At the PBEsol level, In4AsSb3 [Amm2] shows a ΔE vs. Pmm2 order of 5.792 meV per atom.